[VASP (PBE, half hole)] Cl–Si(O)–NH–Si–SH dimers under +1.2% strain: Si 2p shift of the right atom = 1.07 eV
[VASP (PBE, initial state)] F–Si(CH2)–O–Si–H dimer (ε = +1.5%): Si 2p shift of the right atom = 0.43 eV
[r2SCAN ΔSCF with a full core hole] HS-Si-Si(NH)-CH3 dimer configuration at ε = +1.5%: Si 2p shift of the right atom = 0.55 eV